DFT results

At the r²SCAN+U+rVV10 level, BaCrSn2F8 in No. 2 shows an electron effective mass m_n* (density of states) of 0.88 mₑ, a conduction-band effective DOS at 300 K of 2.1e+19 cm^-3, a separation between the lowest conduction band and the next one of the same spin of 0.57 eV, a m_h of 7.6 mₑ, a hole density-of-states effective mass of 9.5 mₑ and a VB effective density of states at 300 K of 7.4e+20 cm^-3.

At the r²SCAN+rVV10 level, ZnPuCl6 in P-31m shows an electron effective mass m_n* (density of states) of 18 mₑ, a conduction-band effective DOS at 300 K of 2e+21 cm^-3, a separation between the lowest conduction band and the next one of the same spin of 0.39 eV, an energy of the opposite-spin conduction band minimum above the CBM of 0.98 eV, a m_h of 3.1 mₑ and a hole density-of-states effective mass of 3.3 mₑ.

At the r²SCAN+rVV10 level, BaYCuTe2Se in Cmcm shows an electron effective mass m_n* (density of states) of 0.51 mₑ, a conduction-band effective DOS at 300 K of 9.1e+18 cm^-3, an energy of the next conduction band above the lowest one of 0.50 eV, a m_h of 0.55 mₑ, a hole density-of-states effective mass of 0.62 mₑ and a VB effective density of states at 300 K of 1.2e+19 cm^-3.

At the r²SCAN level, KGdP2O7·2H2O in No. 14 shows an electron effective mass m_n* (density of states) of 39 mₑ, a conduction-band effective DOS at 300 K of 6.1e+21 cm^-3, a separation between the lowest conduction band and the next one of the same spin of 0.00 eV, an energy of the opposite-spin conduction band minimum above the CBM of 0.61 eV, a m_h of 32 mₑ and a hole density-of-states effective mass of 11 mₑ.

According to r²SCAN, LiBa3Ir2O9 in No. 194 has an electron effective mass m_n* (density of states) of 6.0 mₑ, a conduction-band effective DOS at 300 K of 3.7e+20 cm^-3, a separation between the lowest conduction band and the next one of the same spin of 0.00 eV, a m_h of 6.8 mₑ, a hole density-of-states effective mass of 11 mₑ and a VB effective density of states at 300 K of 9.2e+20 cm^-3.

According to r²SCAN, BaC2O4 in No. 2 has an electron effective mass m_n* (density of states) of 5.6 mₑ, a conduction-band effective DOS at 300 K of 3.3e+20 cm^-3, an energy of the next conduction band above the lowest one of 0.22 eV, a m_h of 2.6 mₑ, a hole density-of-states effective mass of 4.4 mₑ and a VB effective density of states at 300 K of 2.3e+20 cm^-3.

At the r²SCAN level, BaZnOS in No. 29 shows an electron effective mass m_n* (density of states) of 0.31 mₑ, a conduction-band effective DOS at 300 K of 4.4e+18 cm^-3, an energy of the next conduction band above the lowest one of 0.64 eV, a m_h of 1.1 mₑ, a hole density-of-states effective mass of 5.1 mₑ and a VB effective density of states at 300 K of 2.9e+20 cm^-3.

According to r²SCAN+rVV10, TaP4S5Cl5 in P-1 has an electron effective mass m_n* (density of states) of 6.8 mₑ, a conduction-band effective DOS at 300 K of 4.4e+20 cm^-3, an energy of the next conduction band above the lowest one of 0.02 eV, a m_h of 3.7 mₑ, a hole density-of-states effective mass of 6.1 mₑ and a VB effective density of states at 300 K of 3.8e+20 cm^-3.

According to r²SCAN+rVV10, Li2In2SiSe6 in No. 9 has an electron effective mass m_n* (density of states) of 0.34 mₑ, a conduction-band effective DOS at 300 K of 4.9e+18 cm^-3, an energy of the next conduction band above the lowest one of 0.52 eV, a m_h of 1.3 mₑ, a hole density-of-states effective mass of 1.6 mₑ and a VB effective density of states at 300 K of 5.2e+19 cm^-3.

At the r²SCAN level, KMgP3O9 in P-6c2 shows an electron effective mass m_n* (density of states) of 0.53 mₑ, a conduction-band effective DOS at 300 K of 9.8e+18 cm^-3, an energy of the next conduction band above the lowest one of 1.17 eV, a m_h of 3.4 mₑ, a hole density-of-states effective mass of 7.6 mₑ and a VB effective density of states at 300 K of 5.2e+20 cm^-3.

At the r²SCAN level, AgFeCr4Se8 in No. 216 shows an electron effective mass m_n* (density of states) of 4.6 mₑ, a conduction-band effective DOS at 300 K of 2.5e+20 cm^-3, a separation between the lowest conduction band and the next one of the same spin of 0.00 eV, an energy of the opposite-spin conduction band minimum above the CBM of 0.96 eV, a m_h of 0.62 mₑ and a hole density-of-states effective mass of 1.0 mₑ.

At the r²SCAN level, Ag5PS4Cl2 in No. 38 shows an electron effective mass m_n* (density of states) of 0.27 mₑ, a conduction-band effective DOS at 300 K of 3.4e+18 cm^-3, an energy of the next conduction band above the lowest one of 1.34 eV, a m_h of 1.4 mₑ, a hole density-of-states effective mass of 3.4 mₑ and a VB effective density of states at 300 K of 1.6e+20 cm^-3.

At the r²SCAN level, LiCa2PuS4 in P2/m shows an electron effective mass m_n* (density of states) of 11 mₑ, a conduction-band effective DOS at 300 K of 8.6e+20 cm^-3, a separation between the lowest conduction band and the next one of the same spin of 0.24 eV, an energy of the opposite-spin conduction band minimum above the CBM of 0.51 eV, a m_h of 1.9 mₑ and a hole density-of-states effective mass of 1.0 mₑ.

According to r²SCAN+rVV10, C9H8N2S in No. 78 has an electron effective mass m_n* (density of states) of 9.8 mₑ, a conduction-band effective DOS at 300 K of 7.7e+20 cm^-3, an energy of the next conduction band above the lowest one of 0.00 eV, a m_h of 7.5 mₑ, a hole density-of-states effective mass of 9.4 mₑ and a VB effective density of states at 300 K of 7.2e+20 cm^-3.

At the r²SCAN level, Sr2Sc2O5 in No. 12 shows an electron effective mass m_n* (density of states) of 1.5 mₑ, a conduction-band effective DOS at 300 K of 4.6e+19 cm^-3, an energy of the next conduction band above the lowest one of 1.13 eV, a m_h of 1.7 mₑ, a hole density-of-states effective mass of 2.7 mₑ and a VB effective density of states at 300 K of 1.1e+20 cm^-3.

At the r²SCAN+rVV10 level, C26H30O10 in P-1 shows an electron effective mass m_n* (density of states) of 7.2 mₑ, a conduction-band effective DOS at 300 K of 4.8e+20 cm^-3, an energy of the next conduction band above the lowest one of 0.15 eV, a m_h of 6.9 mₑ, a hole density-of-states effective mass of 8.7 mₑ and a VB effective density of states at 300 K of 6.5e+20 cm^-3.